First-principles data

With r2SCAN meta-GGA, we obtain for Li2Mg3Pt2Ga (space group P-4m2) an energy above hull of 0.0 meV/atom, a cohesive energy of 3.50 eV/atom, a states at Fermi level of 0.32 per eV per atom, an unenhanced Sommerfeld coefficient of 6.16 mJ/(mol K²), a density of 7.30 g/cm³ and a formation energy with spin-orbit coupling of -0.674 eV/atom. Calculations on Cu7Ag (space group P4/mmm) with r2SCAN meta-GGA yield an energy above hull of 50 meV/atom, a cohesive energy of 3.72 eV/atom, a states at Fermi level of 0.29 per eV per atom, an unenhanced Sommerfeld coefficient of 5.44 mJ/(mol K²) and a density of 9.39 g/cm³. In the lab, Ga2(SeO4)3 (R-3) shows a density of 4.13 g/cm³ (rhombohedral, powder, X-ray density). Calculations on rhombohedral Ga$_{2}$(SeO$_{4}$)$_{3}$ (gallium(III) selenate) (space group R-3) with r2SCAN meta-GGA yield a volume at 300 K of 13.77 Å³/atom, a density at 300 K of 4.03 g/cm³, a static bulk modulus of 58 GPa, a bulk modulus at 0 K of 57 GPa, a bulk modulus at 300 K of 56 GPa and a heat capacity at constant pressure at 300 K of 304 J/(mol K). Experiment gives Nb0.5Mo0.5 (alloy, bcc, Im-3m) a Sommerfeld coefficient of 2.01 mJ/(mol K²). Calculations on cubic NbMo (space group Fd-3m) with PBEsol+DMFT yield an electronic heat capacity coefficient γ of 3.288 mJ/(mol K²). When V2O5 (Pmmn) is measured, the standard entropy is 31.3 cal/(mol K) (298.15 K). With r2SCAN+rVV10, harmonic, we obtain for alpha-divanadium pentoxide (V2O5) a top of the phonon spectrum by r2SCAN of 1106 cm⁻¹, a vibrational entropy at 298 K by r2SCAN of 124.6 J/(mol K), a most imaginary phonon (negative, or 0 if there is none) by r2SCAN of 0 cm⁻¹ and a harmonic heat capacity per volume at 298 K by r2SCAN with dispersion forces of 2.380 MJ/(m³·K). With r2SCAN meta-GGA, we obtain for Nd5Si3C (space group P63/mcm) an energy above hull of 90 meV/atom, a states at Fermi level of 0.93 per eV per atom, an unenhanced Sommerfeld coefficient of 19.71 mJ/(mol K²) and a density of 5.98 g/cm³. With r2SCAN meta-GGA, we obtain for Pd4BiAs2 (space group P42/mnm) an energy above hull of 101 meV/atom, a cohesive energy of 3.74 eV/atom, a states at Fermi level of 0.34 per eV per atom, an unenhanced Sommerfeld coefficient of 5.60 mJ/(mol K²), a density of 10.44 g/cm³ and a formation energy with spin-orbit coupling of -0.222 eV/atom. With r2SCAN meta-GGA, we obtain for tetragonal La$_{2}$Rh$_{3}$ZnSi$_{4}$ (space group P-4m2) an energy above hull of 64 meV/atom, a cohesive energy of 5.35 eV/atom, a states at Fermi level of 0.54 per eV per atom, an unenhanced Sommerfeld coefficient of 12.8 mJ/(mol K²) and a density of 7.12 g/cm³. With r2SCAN meta-GGA, we obtain for rhombohedral Y$_{16}$Mg$_{3}$Ni$_{4}$Al (space group R3m) an energy above hull of 0.0 meV/atom, a cohesive energy of 4.10 eV/atom, a states at Fermi level of 1.03 per eV per atom, an unenhanced Sommerfeld coefficient of 58.3 mJ/(mol K²) and a density of 4.61 g/cm³. With r2SCAN meta-GGA, we obtain for monoclinic Ba$_{3}$Ca$_{2}$Si$_{2}$N$_{6}$ (space group C2/c) a vibrational entropy (50 K) of 30 J/(mol K), a vibrational entropy (100 K) of 91 J/(mol K), a vibrational entropy (200 K) of 204 J/(mol K), a vibrational entropy (298 K) of 295 J/(mol K), a vibrational entropy (600 K) of 489 J/(mol K) and a vibrational entropy (1000 K) of 646 J/(mol K). Calculations on tetragonal Ca$_{2}$LaAg$_{3}$ (space group P4/mmm) with r2SCAN meta-GGA yield an energy above hull of 28 meV/atom, a cohesive energy of 3.06 eV/atom, a states at Fermi level of 0.83 per eV per atom, an unenhanced Sommerfeld coefficient of 11.70 mJ/(mol K²) and a density of 5.79 g/cm³. With r2SCAN meta-GGA, we obtain for tetragonal YFe$_{4}$P$_{2}$ (space group P4$_{2}$/mnm) an energy above hull of 40 meV/atom, a cohesive energy of 4.87 eV/atom, a states at Fermi level of 0.49 per eV per atom, an unenhanced Sommerfeld coefficient of 8.12 mJ/(mol K²) and a density of 6.40 g/cm³.